## Cs2CdSnSe4 (C2/c), temperature: 300
r2SCAN+rVV10 results
lattice thermal conductivity in its best direction at 300 K by the Boltzmann equation in r2SCAN: 0.34 W/(m K)
mean lattice thermal conductivity with one isotope of each element at 300 K by the Boltzmann equation in r2SCAN: 0.30 W/(m K)
share of the heat-carrying phonons' scattering that is by four-phonon collisions at 300 K by the Boltzmann equation in r2SCAN: 22.1 %
free path beyond which half of the heat is carried at 300 K by the Boltzmann equation in r2SCAN: 21.6 nm
lattice thermal conductivity along a at 300 K by the Boltzmann equation in r2SCAN: 0.34 W/(m K)
lattice thermal conductivity along b at 300 K by the Boltzmann equation in r2SCAN: 0.32 W/(m K)

## HgCd2ZnSb4 (P2_1), temperature: 300
r²SCAN results
lattice thermal conductivity in its best direction at 300 K by the Boltzmann equation in r2SCAN: 0.54 W/(m K)
mean lattice thermal conductivity with one isotope of each element at 300 K by the Boltzmann equation in r2SCAN: 0.48 W/(m K)
share of the heat-carrying phonons' scattering that is by four-phonon collisions at 300 K by the Boltzmann equation in r2SCAN: 23.2 %
free path beyond which half of the heat is carried at 300 K by the Boltzmann equation in r2SCAN: 43.8 nm
lattice thermal conductivity along a at 300 K by the Boltzmann equation in r2SCAN: 0.54 W/(m K)
lattice thermal conductivity along b at 300 K by the Boltzmann equation in r2SCAN: 0.43 W/(m K)

## Rb2Tl2PdSn2Te9 (Fmmm), temperature: 300
r2SCAN+rVV10 results
lattice thermal conductivity in its best direction at 300 K by the Boltzmann equation in r2SCAN: 0.63 W/(m K)
mean lattice thermal conductivity with one isotope of each element at 300 K by the Boltzmann equation in r2SCAN: 0.47 W/(m K)
share of the heat-carrying phonons' scattering that is by four-phonon collisions at 300 K by the Boltzmann equation in r2SCAN: 15.7 %
free path beyond which half of the heat is carried at 300 K by the Boltzmann equation in r2SCAN: 11.6 nm
lattice thermal conductivity along a at 300 K by the Boltzmann equation in r2SCAN: 0.40 W/(m K)
lattice thermal conductivity along b at 300 K by the Boltzmann equation in r2SCAN: 0.39 W/(m K)

## zinc aluminate spinel (Fd-3m)
r²SCAN results
lattice thermal conductivity in its best direction at 300 K by the Boltzmann equation in r2SCAN: 29.18 W/(m K)
rise in the lattice thermal conductivity in r2SCAN at 300 K with one isotope of each element: 2.92 %

## SrCa4O5 (C2/m)
r²SCAN results
lattice thermal conductivity in its best direction at 300 K by the Boltzmann equation in r2SCAN: 9.58 W/(m K)

## NaTaO2 (P63/mmc)
r²SCAN results
lattice thermal conductivity in its best direction at 300 K by the Boltzmann equation in r2SCAN: 65.13 W/(m K)